With rVV10, we obtain for In2S2Se [R-3m] a cell volume (hexagonal axes) of 363.0 Å³ and a number of atoms in the cell of 15.
With GAM, we obtain for NbAuAl [P-6m2] a unit cell volume of 51.13 Å³ and a number of formula units Z of 1.
Calculations on InGaSSe2 [Cc] with HSE06 yield a conventional cell volume of 538.3 Å³, a number of formula units Z of 4 and a volume per atom of 26.92 Å³.
Calculations on GaInS2 [P6_3mc] with PBE+D3 yield a conventional cell volume of 193.4 Å³ and a number of formula units Z of 2.
Calculations on Y4NiIr2 [R-3m] with r2SCAN yield a volume of the unit cell (hexagonal axes, Z = 3) of 467.0 Å³.
Calculations on Mg5Sr [F-43m] with LDA yield a unit cell volume of 614.6 Å³ and a number of formula units Z of 4.
With r2SCAN, we obtain for InRe3N6 [P6322] a cell volume V (20 atoms) of 235.8 Å³.
With PBEsol, we obtain for Zn2SeTe [Pmn21] a unit-cell volume of 200.1 Å³ and a number of formula units Z of 2.
With r2SCAN, we obtain for Mo4NiNb3 [P4/mmm] a cell volume of 126.6 Å³, a number of atoms in the cell of 8 and a volume per atom of 15.82 Å³.
Calculations on Cu3Co4 [R-3m] with PBEsol yield a volume of the unit cell (hexagonal axes, 21 atoms) of 226.9 Å³.
Calculations on In2Sc3YN6 [P3m1] with HSE06 yield a unit cell volume (12 atoms) of 146.6 Å³ and a volume per atom of 12.22 Å³.
With HISS, we obtain for Cu2CdGeS2Se2 [Fmm2] a cell volume (Z = 4) of 684.9 Å³.
With PET-OMAD-S (machine-learned potential), we obtain for Zn2Hg2MgTe5 [R3m] a conventional cell volume (hexagonal axes) of 949.4 Å³ and a number of formula units Z of 3.
Calculations on CdAg2GeSSe3 [Cm] with r2SCAN yield a unit cell volume of 408.1 Å³ and a number of atoms in the cell of 16.
Calculations on Sc2NaI6 [P312] with r²SCAN+rVV10 yield a conventional cell volume (9 atoms) of 330.6 Å³.
With r2SCAN, we obtain for In2Mo3O12 [Pbcn] a unit cell volume (Z = 4) of 1261 Å³ and a volume per atom of 18.54 Å³.